| Crystal | Space group | Method | Result |
|---|---|---|---|
| Ca<sub>2</sub>CoSi<sub>2</sub> | No. 12 | r²SCAN | field gradient Vzz (Co) -5.11 ×10²¹ V/m²; field gradient's asymmetry (Co) 0.32; quadrupole coupling size (Co) 51.9 MHz; highest NQR line (Co) 11.0 MHz |
| TlHfS<sub>2</sub>Cl | No. 11 | r²SCAN+rVV10 | field gradient Vzz (Tl) -4.25 ×10²¹ V/m²; field gradient's asymmetry (Tl) 0.86; field gradient Vzz (Hf) 2.49 ×10²¹ V/m²; field gradient's asymmetry (Hf) 0.38; quadrupole coupling size (Hf) 203 MHz; highest NQR line (Hf) 42.8 MHz |
| Sr3Sn2O7 | Cmcm | r²SCAN | field gradient Vzz (Sn) -4.56 ×10²¹ V/m²; field gradient's asymmetry (Sn) 0.35 |
| TaNbZn | No. 67 | r²SCAN | field gradient Vzz (Ta) -6.11 ×10²¹ V/m²; field gradient's asymmetry (Ta) 0.08; quadrupole coupling size (Ta) 469 MHz; highest NQR line (Ta) 100 MHz; field gradient Vzz (Nb) -4.38 ×10²¹ V/m²; field gradient's asymmetry (Nb) 0.70 |
| RbHoBr4 | C2/c | r²SCAN+rVV10 | field gradient Vzz (Rb) 3.49 ×10²¹ V/m²; field gradient's asymmetry (Rb) 0.81; quadrupole coupling size (Rb) 11.3 MHz; highest NQR line (Rb) 6.23 MHz |
| La5YSn3 | P63/mcm | r²SCAN | field gradient Vzz (Y) -1.34 ×10²¹ V/m²; field gradient's asymmetry (Y) 0.00; field gradient Vzz (Sn) -3.58 ×10²¹ V/m²; field gradient's asymmetry (Sn) 0.15 |
| LiFeP | No. 129 | r²SCAN | field gradient Vzz (Li) -0.07 ×10²¹ V/m²; field gradient's asymmetry (Li) 0.01; quadrupole coupling size (Li) 0.064 MHz; highest NQR line (Li) 0.032 MHz; field gradient Vzz (Fe) -2.54 ×10²¹ V/m²; field gradient's asymmetry (Fe) 0.39 |
| Hf<sub>6</sub>AlP<sub>2</sub> | No. 189 | r²SCAN | field gradient Vzz (Al) -2.04 ×10²¹ V/m²; field gradient's asymmetry (Al) 0.00; quadrupole coupling size (Al) 7.25 MHz; highest NQR line (Al) 2.17 MHz; field gradient Vzz (P) 1.32 ×10²¹ V/m²; field gradient's asymmetry (P) 0.00 |
| CrRhAs2 | Pmn21 | r²SCAN | field gradient Vzz (Cr) -2.21 ×10²¹ V/m²; field gradient's asymmetry (Cr) 0.23; quadrupole coupling size (Cr) 8.02 MHz; highest NQR line (Cr) 4.04 MHz; field gradient Vzz (Rh) 0.97 ×10²¹ V/m²; field gradient's asymmetry (Rh) 0.85 |
| LaIrAsO | No. 129 | r²SCAN | field gradient Vzz (La) 3.88 ×10²¹ V/m²; field gradient's asymmetry (La) 0.00; quadrupole coupling size (La) 19.3 MHz; highest NQR line (La) 4.14 MHz; field gradient Vzz (As) -7.35 ×10²¹ V/m²; field gradient's asymmetry (As) 0.00 |
| Cu<sub>5</sub>AgZn<sub>6</sub> | No. 65 | r²SCAN | field gradient Vzz (Ag) 2.56 ×10²¹ V/m²; field gradient's asymmetry (Ag) 0.03 |
| Cs3Np2Br9 | R-3c | r²SCAN+U | field gradient Vzz (Cs) -1.98 ×10²¹ V/m²; field gradient's asymmetry (Cs) 0.13; quadrupole coupling size (Cs) 0.164 MHz; highest NQR line (Cs) 0.035 MHz |
| ScHf2ZnN | P4/mmm | r²SCAN | field gradient Vzz (Sc) -6.90 ×10²¹ V/m²; field gradient's asymmetry (Sc) 0.00; quadrupole coupling size (Sc) 36.7 MHz; highest NQR line (Sc) 7.86 MHz; field gradient Vzz (Hf) -42.3 ×10²¹ V/m²; field gradient's asymmetry (Hf) 0.30 |
| double perovskite Ba<sub>2</sub>LuIrO<sub>6</sub> | - | r²SCAN | field gradient Vzz (Ba) 0.00 ×10²¹ V/m²; field gradient Vzz (Lu) 0.00 ×10²¹ V/m²; field gradient Vzz (Ir) 0.00 ×10²¹ V/m²; field gradient Vzz (O) 7.32 ×10²¹ V/m²; field gradient's asymmetry (O) 0.00; quadrupole coupling size (O) 4.53 MHz |
| YbNi4As2 | P42/mnm | r²SCAN | field gradient Vzz (Ni) -1.79 ×10²¹ V/m²; field gradient's asymmetry (Ni) 0.27; quadrupole coupling size (Ni) 7.01 MHz; highest NQR line (Ni) 3.55 MHz; field gradient Vzz (As) 6.07 ×10²¹ V/m²; field gradient's asymmetry (As) 0.69 |
| CaMgPtGa<sub>2</sub> | No. 44 | r²SCAN | field gradient Vzz (Ca) 2.70 ×10²¹ V/m²; field gradient's asymmetry (Ca) 0.16; quadrupole coupling size (Ca) 2.66 MHz; highest NQR line (Ca) 0.569 MHz; field gradient Vzz (Mg) 1.03 ×10²¹ V/m²; field gradient's asymmetry (Mg) 0.65 |
| Pb<sub>4</sub>SeS<sub>3</sub> | No. 166 | r²SCAN+rVV10 | field gradient Vzz (Se) 2.84 ×10²¹ V/m²; field gradient's asymmetry (Se) 0.00 |
| Nb<sub>3</sub>SI<sub>4</sub>Br<sub>3</sub> | No. 156 | r²SCAN+rVV10 | field gradient Vzz (Nb) -10.5 ×10²¹ V/m²; field gradient's asymmetry (Nb) 0.02; quadrupole coupling size (Nb) 80.9 MHz; highest NQR line (Nb) 13.5 MHz; field gradient Vzz (S) -2.80 ×10²¹ V/m²; field gradient's asymmetry (S) 0.00 |
| Sr<sub>2</sub>(CN<sub>2</sub>)ICl | No. 8 | r²SCAN | field gradient Vzz (Cl) -2.90 ×10²¹ V/m²; field gradient's asymmetry (Cl) 0.73; quadrupole coupling size (Cl) 5.73 MHz; highest NQR line (Cl) 3.11 MHz |
| Ni<sub>2</sub>FePdO<sub>6</sub> | No. 146 | r²SCAN+U | field gradient Vzz (Fe) 2.13 ×10²¹ V/m²; field gradient's asymmetry (Fe) 0.00 |
| Mg<sub>2</sub>Pd<sub>3</sub>Sn | No. 65 | r²SCAN | field gradient Vzz (Mg) -0.42 ×10²¹ V/m²; field gradient's asymmetry (Mg) 0.14; quadrupole coupling size (Mg) 2.02 MHz; highest NQR line (Mg) 0.604 MHz; field gradient Vzz (Sn) 8.10 ×10²¹ V/m²; field gradient's asymmetry (Sn) 0.06 |
| GdCoAl<sub>5</sub> | No. 123 | r²SCAN | field gradient Vzz (Gd) -0.34 ×10²¹ V/m²; field gradient's asymmetry (Gd) 0.93; quadrupole coupling size (Gd) 10.3 MHz; highest NQR line (Gd) 5.87 MHz |
| Sr<sub>3</sub>Fe<sub>2</sub>WO<sub>9</sub> | No. 12 | r²SCAN+U | field gradient Vzz (W) -3.58 ×10²¹ V/m²; field gradient's asymmetry (W) 0.93 |
| La<sub>4</sub>SiTe<sub>2</sub>S | No. 10 | r²SCAN+rVV10 | field gradient Vzz (Si) 0.34 ×10²¹ V/m²; field gradient's asymmetry (Si) 0.58; field gradient Vzz (S) -0.84 ×10²¹ V/m²; field gradient's asymmetry (S) 0.17; quadrupole coupling size (S) 1.40 MHz; highest NQR line (S) 0.704 MHz |